Simulation summary

| formula | symmetry | method | unit cell volume [Å³] | number of atoms in the cell |
|---|---|---|---|---|
| monoclinic Ga$_{7}$SbAs$_{8}$ | #6 | PBEsol | 380.9 | 16 |